When AgMg31Ti7NbN32 [P1] is calculated with r2SCANh, the volume of the conventional unit cell is 857.5 Å³ and the number of formula units Z is 1.

When YIn3Cl6 [P21/c] is calculated with r2SCAN+rVV10, the unit cell volume (Z = 2) is 595.6 Å³.

We ran BEEF-vdW on W2CoPt [Pmm2] and found that its conventional cell volume is 58.23 Å³, its number of atoms in the cell is 4 and its volume per atom is 14.56 Å³.

We ran r2SCAN+rVV10 on K2SnBi [P4/mmm] and found that its unit cell volume (Z = 1) is 129.2 Å³ and its volume per atom is 32.29 Å³.

We ran PET-MAD-S 1.6 (machine-learned potential) on PbGeSi8 [R3m] and found that its volume of the unit cell (hexagonal axes) is 664.6 Å³ and its number of atoms in the cell is 30.

When Ba2Zn3 [R-3m] is calculated with r2SCAN+SOC, the unit cell volume (hexagonal axes, Z = 3) is 500.6 Å³ and the volume per atom is 33.38 Å³.

When Si3N2O3 [Cmcm] is calculated with r2SCAN meta-GGA (remark: doubtful: it relaxed to a cell whose proportions differ from the given one's by over 8%), the cell volume V is 290.6 Å³, the number of atoms in the cell is 32 and the volume per atom is 9.080 Å³.

When magnesium metasilicate (MgSiO3) [R-3c] is calculated with r2SCAN meta-GGA, the volume of the unit cell (hexagonal axes) is 312.9 Å³ and the number of atoms in the cell is 30.

We ran optB88-vdW on C15 SrAl2 and found that its volume of the conventional unit cell (Z = 8) is 571.4 Å³.

When CaRhFeP2 [I-4m2] is calculated with TM, the unit cell volume (10 atoms) is 146.3 Å³ and the volume per atom is 14.63 Å³.

We ran PET-OMAD-S (machine-learned potential) on ordered Mg0.5Cd0.5Te0.25Se0.75 [Pm] and found that its unit cell volume (16 atoms) is 458.8 Å³.

When AlB2 [P6/mmm] is calculated with SevenNet-l3i5 (machine-learned potential), the unit cell volume (3 atoms) is 25.68 Å³ and the volume per atom is 8.559 Å³.